DFT (r2SCAN) gives W3Ru4B3 [No. 186] a total magnetic moment of 0.00 μB per formula unit. r2SCAN+rVV10 gives CsZr3F13 [No. 164] a magnetic moment of 0.00 μB/formula unit. DFT (PBE) predicts that OsB [No. 194] has a magnetic moment per formula unit of 0.00 μB. revPBE predicts that Mn3InC [No. 221] (remark: other calculations of this phase find no net moment) has a net magnetic moment of 6.24 μB/formula unit. DFT (r2SCAN) predicts that Zr7N9 [No. 162] has a magnetic moment of 0.00 μB per formula unit. DFT (r2SCAN) predicts that VReO4 [No. 63] has a total magnetic moment of 0.07 μB per formula unit. DFT (r2SCAN) gives LaAl3C3 [P63/mmc] a magnetic moment per formula unit of 0.00 μB. DFT-LDA predicts that tetrataenite (NiFe) has a total magnetic moment of 3.25 μB per formula unit. DFT-LDA gives Mg2Mn2SeTe3 [No. 115] (remark: not the ground state) a net magnetic moment of 10.0 μB per formula unit. r2SCAN+rVV10 gives Sr2Pt2Cd [Immm] a net magnetic moment of 0.00 μB per formula unit. DFT (r2SCAN) gives ScTaC2 [No. 227] a magnetic moment per formula unit of 0.00 μB. PBE+U predicts that Pb2CoZnO4 [P4/mmm] (remark: another spin order may be lower) has a net magnetic moment per f.u. of 2.74 Bohr magnetons. DFT (r2SCAN) gives Cr3Fe [Cmmm] a total spin moment per formula unit of 0.00 μB. r2SCAN+rVV10 predicts that CaMgS2 [No. 166] has a total spin moment of 0.00 μB/formula unit. DFT (PBE) gives Li2RhF7 [No. 66] a magnetic moment per formula unit of 2.0 μB. DFT (PBEsol) gives Mg2LaGdSc4Pt4 [No. 12] (remark: another spin order may be lower) a total magnetic moment per formula unit of 7.32 μB. r2SCAN+rVV10 gives LiSrSb [No. 62] a total spin moment of 0.00 μB/formula unit. DFT (PBEsol) predicts that Ti2OF5 [No. 44] has a magnetic moment of 0.98 μB per formula unit. r2SCAN+rVV10 gives B4SeS3 [No. 166] a total magnetic moment per formula unit of 0.00 μB. DFT (r2SCAN) predicts that BaGa2TiO6 [No. 162] has a total spin moment of 0.00 μB per formula unit. rMS-RPBEl gives Mn2RuAuSb2 [No. 115] (remark: another spin order may be lower) a magnetic moment per formula unit of 7.71 μB. DFT (PBEsol) gives PtCuIn3Sn [No. 25] a magnetic moment per formula unit of 0.00 μB. DFT (PBE) predicts that HfMnH7 [No. 160] has a magnetic moment of 0.00 μB/formula unit. DFT (r2SCAN) gives Rb2ZnTiO4 [No. 82] a net magnetic moment of 0.00 μB/formula unit.